DFT results

Within r²SCAN, rock-salt PbTe [Fm-3m] is found to have a unit cell volume of 277.4 Å³, a number of formula units Z of 4 and a volume per atom of 34.68 Å³.
Within r²SCAN, W3Cr [Pm-3n] is found to have a unit cell volume (8 atoms) of 120.2 Å³.